[DFT (r2SCAN)] ScAl3N4 (No. 31): total spin moment = 0.00 μB/formula unit
[DFT (r2SCAN)] CaLuPt2 (No. 225): magnetic moment = 0.00 μB per formula unit
[r²SCAN+rVV10] Ho4In3 (No. 148) (remark: 4f moments left out): net moment = 0.00 μB/formula unit
[DFT (LDA)] NbMoCo6 (No. 187): M_tot = 0.00 μB per formula unit
[HSE06+D3] AgMgCdAlTe4 (No. 82): net moment per formula unit = 0.00 μB
[hybrid DFT (HSE06)] SiC2 (No. 92): magnetic moment = 0.00 μB per formula unit
[DFT (r2SCAN)] CsHClF (No. 46): magnetic moment per formula unit = 0.00 μB
[DFT (LDA)] Mn5B2 (No. 15) (remark: doubtful; another spin order may be lower): total spin moment per formula unit = 2.03 μB
[DFT (PBEsol)] Cs2PbMnBr6 (P-3m1) (remark: other calculations of this phase find no net moment): net moment = 5.0 μB/formula unit
[DFT (PBEsol)] U2N2Te (No. 139): magnetic moment = 3.99 μB per formula unit
[r²SCAN+rVV10] Zr2InN MAX phase: magnetic moment = 0.00 μB per formula unit
[r²SCAN+rVV10] Na5Ag2Cl7 (No. 139): magnetic moment = 0.00 μB per formula unit